Crystal & Symmetry & Functional & Result \\
\hline
La2AsTe & P4/mmm & LDA & unit cell volume 119.7 Å³; number of formula units Z 1 \\
Nb3W & Fm-3m & PBE & volume of the unit cell (16 atoms) 278.8 Å³; volume per atom 17.42 Å³ \\
MgThO3 & Pnma & r2SCAN & volume of the unit cell (Z = 4) 246.0 Å³ \\
CoAgCu & P3m1 & PBEsol & unit cell volume 38.87 Å³; number of atoms in the cell 3; volume per atom 12.96 Å³ \\
Mg2Zn3S3Se2 & R3m & PET-MAD-S 1.6 (machine-learned potential) & cell volume V (hexagonal axes) 662.9 Å³; number of formula units Z 3; volume per atom 22.10 Å³ \\
La4Sc4Ge4CN & Cmmm & r2SCAN & volume of the unit cell 634.0 Å³; number of atoms in the cell 28; volume per atom 22.64 Å³ \\
CdTiBr6 & R-3 & PBEsol & unit cell volume (hexagonal axes, Z = 3) 649.5 Å³; volume per atom 27.06 Å³ \\
lithium chromium oxide & P2/c & HSE06 & volume of the conventional unit cell (Z = 2) 69.57 Å³ \\